Computed values

Q: What does DFT (r2SCAN) give for GaMoO4 (space group C2/m)?
A: The cell volume (24 atoms) is 249.1 Å³ and the volume per atom is 10.38 Å³.

Task: estimate the DFT (r2SCAN) result for Sn3Se2Te (space group P-3m1).
Answer: unit-cell volume 173.2 Å³, number of atoms in the cell 6 and volume per atom 28.86 Å³